CuMgFeRuO6 (P1) was studied in r²SCAN, where its largest site-resolved magnetic moment equals 3.77 μ_B, its saturation magnetization equals 0.00 T and its lowest energy among non-FM spin configurations, referenced to FM equals -25 meV per magnetic atom.
Within r²SCAN+U, NiMnO2 (Pmma) is found to have a largest site-resolved magnetic moment of 4.17 μ_B, a saturation magnetization of 0.00 T and a lowest energy among non-FM spin configurations, referenced to FM of -133.2 meV per magnetic atom.
Within r²SCAN, CdO₄TlZn₂ (I-42m) (remark: the magnetic order is undecided) is found to have a largest site-resolved magnetic moment of 0.06 μ_B, a saturation magnetization of 0.04 T and a magnitude of the spin polarization at the Fermi level of 59 %.
Within HSE06, Ca₂O₄Re (Pbca) is found to have a largest site-resolved magnetic moment of 1.37 μ_B, a saturation magnetization of 0.00 T and a lowest energy among non-FM spin configurations, referenced to FM of -192 meV per magnetic atom.
Ti (Fm-3m) was studied in r²SCAN (remark: the magnetic order is undecided), where its largest site-resolved magnetic moment equals 0.46 μ_B, its saturation magnetization equals 0.00 T, its magnitude of the spin polarization at the Fermi level equals 0.00 % and its lowest energy among non-FM spin configurations, referenced to FM equals -2 meV per magnetic atom.
FeO₄Pr (P2/c) was studied in r²SCAN (remark: 4f moments left out), where its largest site-resolved magnetic moment equals 2.17 μ_B, its saturation magnetization equals 0.00 T and its lowest energy among non-FM spin configurations, referenced to FM equals -55.4 meV per magnetic atom.
CGaMn₃ (Pm-3m) was studied in r²SCAN, where its largest site-resolved magnetic moment equals 3.07 μ_B, its saturation magnetization equals 0.00 T, its magnitude of the spin polarization at the Fermi level equals 0.00 % and its lowest energy among non-FM spin configurations, referenced to FM equals -16 meV per magnetic atom. As measured, CGaMn3 (Pm-3m) has an ordered moment of 1.8 μB (cubic, for Mn, 4.2 K) and a saturation moment per atom of 0.852 μB (cubic perovskite, ferromagnetic cubic phase).
Co₂Fe₃MnRh₂ (Pn-3m) was studied in r²SCAN, where its largest site-resolved magnetic moment equals 3.65 μ_B, its saturation magnetization equals 2.14 T, its magnitude of the spin polarization at the Fermi level equals 6 % and its lowest energy among non-FM spin configurations, referenced to FM equals 183 meV per magnetic atom.
Mn₃Nb₆O₁₁ (P-3m1) was studied in r²SCAN+U (remark: the magnetic order is undecided), where its largest site-resolved magnetic moment equals 4.21 μ_B, its saturation magnetization equals 0.00 T and its lowest energy among non-FM spin configurations, referenced to FM equals -29 meV per magnetic atom.
B₄VW₂ (Immm) was studied in r²SCAN, where its largest site-resolved magnetic moment equals 0.47 μ_B, its saturation magnetization equals 0.00 T, its magnitude of the spin polarization at the Fermi level equals 0.00 % and its lowest energy among non-FM spin configurations, referenced to FM equals -11 meV per magnetic atom.
BiCuO₃ (Fd-3m) was studied in r²SCAN+U, where its largest site-resolved magnetic moment equals 0.67 μ_B, its saturation magnetization equals 0.00 T, its magnitude of the spin polarization at the Fermi level equals 0.00 % and its lowest energy among non-FM spin configurations, referenced to FM equals -46 meV per magnetic atom.
Al₁₆Co₇Zr₆ (Fm-3m) was studied in r²SCAN, where its largest site-resolved magnetic moment equals 0.84 μ_B, its saturation magnetization equals 0.20 T and its magnitude of the spin polarization at the Fermi level equals 36 %.